Calculated properties

RbSb (P212121) / AM05 / cell volume 697.4 Å³ / number of atoms in the cell 16
MgAl2TeSe3 (R3m) / r2SCAN+rVV10 / cell volume (hexagonal axes, 21 atoms) 540.8 Å³
Y2Cr2O7 (I41/a) / HSE06 / cell volume (44 atoms) 486.2 Å³
4H-cadmium iodide (P63mc) / r2SCAN+rVV10 / cell volume (6 atoms) 215.4 Å³
2H-YCuO2 / r2SCAN / cell volume 122.5 Å³ / number of formula units Z 2 / volume per atom 15.31 Å³
Mg2Al2S2Se3 (P-3m1) / r2SCAN+D3(BJ) / cell volume (9 atoms) 196.3 Å³ / volume per atom 21.81 Å³
CdCu (P4mm) / PBEsol / cell volume (Z = 3) 92.95 Å³
KAlTe2 (C2/c) / HSE06 / cell volume 2322 Å³ / number of formula units Z 16